DFT (r2SCAN) gives Sc3ZnN [R-3c] a color coordinate L* of 73, a CIE a* of 0.00, a CIELAB b* of 0.00 and a colour coordinate C* (CIELAB) of 0.00.